r²SCAN gives pyrochlore yttrium dititanate [Fd-3m] a mean Bader basin volume (Y) of 12.2 Å³, a mean Bader basin volume (Ti) of 6.8 Å³ and a mean Bader basin volume (O) of 13.0 Å³.
r²SCAN predicts that orthorhombic Mg2NbIr3 [Cmmm] has a mean Bader basin volume (Mg) of 4.9 Å³, a mean Bader basin volume (Nb) of 11.6 Å³ and a mean Bader basin volume (Ir) of 23.4 Å³.
r²SCAN predicts that tetragonal Hf4CoPt [I422] has a mean Bader basin volume (Hf) of 17.6 Å³, a mean Bader basin volume (Co) of 18.6 Å³ and a mean Bader basin volume (Pt) of 24.9 Å³.
r²SCAN predicts that cubic RhPtCuSn [F-43m] has a mean Bader basin volume (Rh) of 16.4 Å³, a mean Bader basin volume (Pt) of 18.8 Å³, a mean Bader basin volume (Cu) of 11.0 Å³ and a mean Bader basin volume (Sn) of 14.2 Å³.
r²SCAN predicts that monoclinic AgMgSn2Se4 [P2/m] has a mean Bader basin volume (Ag) of 19.7 Å³, a mean Bader basin volume (Mg) of 6.4 Å³, a mean Bader basin volume (Sn) of 21.6 Å³ and a mean Bader basin volume (Se) of 29.9 Å³.
r2SCAN+rVV10 predicts that orthorhombic K2LiSrCl5 [Cmc2_1] has a mean Bader basin volume (K) of 20.8 Å³, a mean Bader basin volume (Li) of 3.7 Å³, a mean Bader basin volume (Sr) of 18.5 Å³ and a mean Bader basin volume (Cl) of 35.2 Å³.
r2SCAN+U gives monoclinic Cs2CoP4O12 [P2_1/c] a mean Bader basin volume (Cs) of 38.1 Å³, a mean Bader basin volume (Co) of 9.2 Å³, a mean Bader basin volume (P) of 2.9 Å³ and a mean Bader basin volume (O) of 17.0 Å³.
r²SCAN predicts that orthorhombic Ho6Co2Al [Immm] has a mean Bader basin volume (Ho) of 21.7 Å³, a mean Bader basin volume (Co) of 24.2 Å³ and a mean Bader basin volume (Al) of 35.2 Å³.
r²SCAN predicts that HfTiMoZn [P4mm] has a mean Bader basin volume (Hf) of 15.6 Å³, a mean Bader basin volume (Ti) of 11.3 Å³, a mean Bader basin volume (Mo) of 21.6 Å³ and a mean Bader basin volume (Zn) of 19.3 Å³.
r2SCAN+rVV10 predicts that monoclinic Tl2Y2PaSe6 [C2/m] has a mean Bader basin volume (Tl) of 32.2 Å³, a mean Bader basin volume (Y) of 15.3 Å³, a mean Bader basin volume (Pa) of 21.3 Å³ and a mean Bader basin volume (Se) of 36.5 Å³.
r²SCAN gives orthorhombic YW3B4 [Pmm2] a mean Bader basin volume (Y) of 13.8 Å³, a mean Bader basin volume (W) of 14.7 Å³ and a mean Bader basin volume (B) of 9.0 Å³.
r²SCAN predicts that trigonal CrMnGaC [P-3m1] has a mean Bader basin volume (Cr) of 9.7 Å³, a mean Bader basin volume (Mn) of 9.9 Å³, a mean Bader basin volume (Ga) of 16.1 Å³ and a mean Bader basin volume (C) of 9.7 Å³.
r2SCAN+U gives trigonal Ba3Mn2MoO9 [P-3m1] a mean Bader basin volume (Ba) of 20.7 Å³, a mean Bader basin volume (Mn) of 8.0 Å³, a mean Bader basin volume (Mo) of 8.3 Å³ and a mean Bader basin volume (O) of 12.3 Å³.
r²SCAN gives rhombohedral K2Zn(SeO3)2 [R-3m] a mean Bader basin volume (K) of 18.2 Å³, a mean Bader basin volume (Zn) of 9.1 Å³, a mean Bader basin volume (Se) of 13.9 Å³ and a mean Bader basin volume (O) of 15.0 Å³.
r2SCAN+U gives Na2Ni3Cl8 [R-3m] a mean Bader basin volume (Na) of 9.5 Å³, a mean Bader basin volume (Ni) of 10.3 Å³ and a mean Bader basin volume (Cl) of 28.2 Å³.
r2SCAN+U predicts that monoclinic Fe2P2O7 (ferrous pyrophosphate) [C2/m] has a mean Bader basin volume (Fe) of 13.3 Å³, a mean Bader basin volume (P) of 2.8 Å³ and a mean Bader basin volume (O) of 17.6 Å³.
r²SCAN predicts that orthorhombic SrPtSn [Pnma] has a mean Bader basin volume (Sr) of 18.6 Å³, a mean Bader basin volume (Pt) of 30.1 Å³ and a mean Bader basin volume (Sn) of 24.4 Å³.
r2SCAN+U gives PbMn3(PO4)3 [Imma] a mean Bader basin volume (Pb) of 22.7 Å³, a mean Bader basin volume (Mn) of 9.4 Å³, a mean Bader basin volume (P) of 2.8 Å³ and a mean Bader basin volume (O) of 14.7 Å³.
r2SCAN+rVV10 predicts that triclinic C13H14ClN3O3Pt [P-1] has a mean Bader basin volume (N) of 10.7 Å³, a mean Bader basin volume (H) of 5.7 Å³, a mean Bader basin volume (Pt) of 21.0 Å³, a mean Bader basin volume (C) of 9.6 Å³, a mean Bader basin volume (O) of 16.1 Å³ and a mean Bader basin volume (Cl) of 29.9 Å³.
r²SCAN predicts that tetragonal LaIr2Ge2 [P4/nmm] has a mean Bader basin volume (La) of 20.1 Å³, a mean Bader basin volume (Ir) of 22.1 Å³ and a mean Bader basin volume (Ge) of 14.6 Å³.
r²SCAN gives orthorhombic Ba2Ag5Ga4 [Fmmm] a mean Bader basin volume (Ba) of 27.9 Å³, a mean Bader basin volume (Ag) of 23.5 Å³ and a mean Bader basin volume (Ga) of 20.5 Å³.
r²SCAN predicts that orthorhombic Zn3Al [Pmmm] has a mean Bader basin volume (Zn) of 15.4 Å³ and a mean Bader basin volume (Al) of 13.2 Å³.
r²SCAN predicts that tetragonal Y2Ru4Ge3P [P4mm] has a mean Bader basin volume (Y) of 15.2 Å³, a mean Bader basin volume (Ru) of 18.4 Å³, a mean Bader basin volume (Ge) of 16.7 Å³ and a mean Bader basin volume (P) of 16.4 Å³.
r²SCAN predicts that cubic ScRhPdBi [F-43m] has a mean Bader basin volume (Sc) of 10.8 Å³, a mean Bader basin volume (Rh) of 20.8 Å³, a mean Bader basin volume (Pd) of 19.3 Å³ and a mean Bader basin volume (Bi) of 21.7 Å³.
r²SCAN predicts that Ca2AgGe2 [C2/m] has a mean Bader basin volume (Ca) of 14.7 Å³, a mean Bader basin volume (Ag) of 24.7 Å³ and a mean Bader basin volume (Ge) of 30.2 Å³.
r²SCAN gives rhombohedral Sc4HfAl2 [R-3m] a mean Bader basin volume (Sc) of 15.3 Å³, a mean Bader basin volume (Hf) of 23.7 Å³ and a mean Bader basin volume (Al) of 32.5 Å³.
r²SCAN gives rhombohedral NaIF6 [R-3] a mean Bader basin volume (Na) of 8.3 Å³, a mean Bader basin volume (I) of 11.9 Å³ and a mean Bader basin volume (F) of 17.5 Å³.
r²SCAN predicts that trigonal CsRbPbF6 [P312] has a mean Bader basin volume (Cs) of 38.1 Å³, a mean Bader basin volume (Rb) of 26.4 Å³, a mean Bader basin volume (Pb) of 13.2 Å³ and a mean Bader basin volume (F) of 18.5 Å³.
r2SCAN+U predicts that triclinic Sr16Mn8O29 [P1] has a mean Bader basin volume (Sr) of 16.3 Å³, a mean Bader basin volume (Mn) of 8.6 Å³ and a mean Bader basin volume (O) of 13.9 Å³.
r²SCAN gives Ca2Rh3PtSn4 [P-4m2] a mean Bader basin volume (Ca) of 14.6 Å³, a mean Bader basin volume (Rh) of 24.0 Å³, a mean Bader basin volume (Pt) of 25.4 Å³ and a mean Bader basin volume (Sn) of 21.9 Å³.
r²SCAN predicts that tetragonal Ce2IrIn8 [P4/mmm] has a mean Bader basin volume (Ce) of 22.4 Å³, a mean Bader basin volume (Ir) of 25.0 Å³ and a mean Bader basin volume (In) of 25.0 Å³.
r²SCAN gives orthorhombic RuB2 (ruthenium diboride) [Pmmn] a mean Bader basin volume (Ru) of 12.9 Å³ and a mean Bader basin volume (B) of 7.0 Å³.